DFT results

| Crystal | Symmetry | System | Method | Remark | Result |
|---|---|---|---|---|---|
| Ag2CdO4 | #88 | Co-on-Cd substitution (CoCd), reservoirs: phases into which the host would decompose | r2SCAN with HSE06 band edges | further charges may be stable | energy of defect formation with the Fermi level at the gap centre 2.08 eV |
| WPtSi4 | Cmce | (201) surface | r²SCAN | - | surface energy 1.3 J m-2 |
| CaYAgGe | F-43m | - | r²SCAN | - | absorption cross section per unit volume of a small sphere in water from 400 to 700 nm 15 μm²/μm³; absorption cross section per unit volume of a small sphere in water from 700 to 1350 nm 6.8 μm²/μm³ |
| Mg15MoSi16O48 | #8 | - | r²SCAN | the magnetic order is undecided | maximum local magnetic moment 1.09 Bohr magnetons; magnetization 0.04 T; E(lowest non-FM order) − E(FM) 0.0 meV per magnetic atom |
| La2Te4SO14 | P-1 | - | r²SCAN | - | elastic constant C44 25.6 GPa; elastic constant C55 14.5 GPa; elastic constant C66 15.5 GPa; elastic constant C14 -2.7 GPa; elastic constant C15 4.3 GPa; elastic constant C16 5.2 GPa |
| SrCrO4 | #14 | - | r²SCAN | - | elastic constant C46 -8.8 GPa |
| CoCN2 | #194 | under biaxial strain of -3% in the (0001) plane, other dimensions fixed | PET-OMAD-S (machine-learned potential) | - | frequency of the lowest Γ-point optical mode (negative values denote imaginary frequencies) 93.08 1/cm |
| Na3Cd2NpS6 | #12 | - | r²SCAN | - | electron DOS effective mass 6.1 m_0; effective density of states for electrons at T = 300 K 3.8e+20 cm^-3; energy of the next same-spin conduction band above the lowest conduction band 0.01 eV; effective hole mass 3.8 m_0; hole DOS mass m_dh 5.1 m_0; N_v at 300 K 2.9e+20 cm^-3 |